First-principles data

DFT (r2SCAN) gives Ca4RuAg [C2/c] a real part of the relative permittivity at 633 nm of -8.0 and an imaginary permittivity ε″ at 633 nm of 11. DFT (r2SCAN) predicts that Ta3Nb4In [P4/mmm] has a real part of the relative permittivity at 633 nm of -5.0 and an imaginary permittivity ε″ at 633 nm of 22. DFT (r2SCAN) predicts that YCu2Sn2 [C2/m] has a real part of the relative permittivity at 633 nm of 2.9 and an imaginary permittivity ε″ at 633 nm of 24. DFT (r2SCAN) gives americium(IV) oxide (AmO2) [Fm-3m] a real part of the relative permittivity at 633 nm of 0.66 and an imaginary permittivity ε″ at 633 nm of 1.7. DFT (r2SCAN) predicts that Y2Zn3Ge [Pmm2] has a real part of the relative permittivity at 633 nm of -2.7 and an imaginary permittivity ε″ at 633 nm of 11. r²SCAN+rVV10 predicts that copper indium selenide (CuInSe2) [P-4m2] has a real part of the relative permittivity at 633 nm of 7.9 and an imaginary permittivity ε″ at 633 nm of 6.0. DFT (r2SCAN) predicts that Pd2In2Bi [P4/mbm] has a real part of the relative permittivity at 633 nm of -14 and an imaginary permittivity ε″ at 633 nm of 24. DFT (r2SCAN) gives ZrTiCSe [P-3m1] a real part of the relative permittivity at 633 nm of 1.7 and an imaginary permittivity ε″ at 633 nm of 12. DFT (r2SCAN) gives Zr3Rh [Cmcm] a real part of the relative permittivity at 633 nm of -3.6 and an imaginary permittivity ε″ at 633 nm of 26. DFT (r2SCAN) predicts that LaSiF [Cmcm] has a real part of the relative permittivity at 633 nm of 6.6 and an imaginary permittivity ε″ at 633 nm of 14. DFT (r2SCAN) gives C40 niobium digermanide a real part of the relative permittivity at 633 nm of 19 and an imaginary permittivity ε″ at 633 nm of 36. DFT (r2SCAN) gives Mg2PdIn [P4/mmm] a real part of the relative permittivity at 633 nm of -24 and an imaginary permittivity ε″ at 633 nm of 15. DFT (r2SCAN) predicts that PdAg5Zn6 [Immm] has a real part of the relative permittivity at 633 nm of -16 and an imaginary permittivity ε″ at 633 nm of 2.1. DFT (r2SCAN) gives TiIr2Pd [P4/mmm] a real part of the relative permittivity at 633 nm of 12 and an imaginary permittivity ε″ at 633 nm of 48. DFT (r2SCAN) gives CaMgPt [P-62m] a real part of the relative permittivity at 633 nm of -11 and an imaginary permittivity ε″ at 633 nm of 18. DFT (r2SCAN) gives In2Ga3Sn [C2/c] a real part of the relative permittivity at 633 nm of -41 and an imaginary permittivity ε″ at 633 nm of 24. DFT (r2SCAN) gives VWRh2 [P4/mmm] a real part of the relative permittivity at 633 nm of 4.8 and an imaginary permittivity ε″ at 633 nm of 46. DFT (r2SCAN) gives MgPd4Zn2Ge [P4/mmm] a real part of the relative permittivity at 633 nm of -8.1 and an imaginary permittivity ε″ at 633 nm of 7.4. DFT (r2SCAN) gives Ru2ZrGa [P4/mmm] a real part of the relative permittivity at 633 nm of 14 and an imaginary permittivity ε″ at 633 nm of 13. DFT (r2SCAN) gives SmPdSb [P63/mmc] a real part of the relative permittivity at 633 nm of 5.1 and an imaginary permittivity ε″ at 633 nm of 20. DFT (r2SCAN) predicts that Zr4Rh2N [Fd-3m] has an imaginary permittivity ε″ at 633 nm of 18. DFT (r2SCAN) gives Ir3Ga4 [R-3m] a real part of the relative permittivity at 633 nm of 2.8 and an imaginary permittivity ε″ at 633 nm of 15. r²SCAN+rVV10 predicts that SrNiSb [C2/m] has a real part of the relative permittivity at 633 nm of 1.3 and an imaginary permittivity ε″ at 633 nm of 12. DFT (r2SCAN) gives Mg2NbIr2 [Cmmm] a real part of the relative permittivity at 633 nm of 2.8 and an imaginary permittivity ε″ at 633 nm of 26.